DFT results

Compound & Space group & System & Theory & Remark & m_e* [m_e] \\
\hline
La3Al5SnO14 & P321 & - & EV93 & doubtful & 1.17 \\
triclinic Sn₆H₁₆O₄P₂ & P1̄, No. 2 & ε_biax = +1.5% in the (100) plane, all other strains zero & r2SCAN & - & 0.60 \\
C5H8O3S2 & P21/c & at 1 GPa & r2SCAN+D3(BJ) & - & 2.01 \\
orthorhombic germanium(II) oxide & Cmce, No. 64 & - & LDA & - & 0.31 \\
B3N2P & C222 & - & PBEsol & - & 0.35 \\
Y4N2Br5Cl & Cm & - & HSE06 & - & 1.50 \\
Na2ZnH4 & Pnma & - & r2SCAN & - & 0.63 \\
half-Heusler ZrRhBi & - & - & TASK & - & 1.47 \\
orthorhombic Sr₃CaMnTi₃O₁₂ & Pma2, No. 28 & - & r2SCAN+U & - & 0.68 \\
monoclinic C₄H₄N₆Te₅ & P2₁/c, No. 14 & - & MS-B86bl & doubtful & 2.08 \\
Cu2ZnSnTe3Se & Cm & - & HSE06 + spin-orbit coupling & - & 0.23 \\
tetragonal Tl₂EuP₄O₁₂ & I4̄, No. 82 & - & r2SCAN & - & 1.60 \\
tetragonal Ca₃AsIBr₂ & P4/mmm, No. 123 & - & TM & - & 0.35 \\
tetragonal Li₁₀Zn₄O₉ & P4₂/nmc, No. 137 & +1.5% (001) biaxial strain & HSE06 & - & 0.52 \\
monoclinic AgSeO₃ & P2₁/m, No. 11 & - & LDA & doubtful & 2.01 \\
tetragonal Na₂Ca₂SbBi & P4mm, No. 99 & - & HSE06 & doubtful & 0.41 \\
NaAl2S3I & Cm & on the lattice of AgAl2S3I & vdW-DF-C09 & doubtful & 0.41 \\
triclinic Pd(O₂)F₂ & P1̄, No. 2 & - & r2SCAN+rVV10 & - & 2.70 \\
rhombohedral HgNiF₆ & R3̄, No. 148 & - & r2SCAN+U & - & 3.30 \\
rhombohedral C₄Cl₃CoO₄Si & R3, No. 146 & [112̄0] axis strained by +1.5%, remaining dimensions unchanged & r2SCAN+D3(BJ) & - & 7.12 \\
monoclinic copper silver selenide & Cm, No. 8 & - & r2SCAN+rVV10 & - & 0.33 \\
monoclinic FeAsO₂Cl & P2₁/m, No. 11 & - & r2SCAN+U & - & 13.00 \\
tetragonal ZrTaO₄ & I4₁md, No. 109 & - & r2SCAN & - & 1.70 \\
Ag2CdZn3Ga2S8 & P1 & +3% uniaxial strain along [010], other dimensions held & r2SCAN & - & 0.18 \\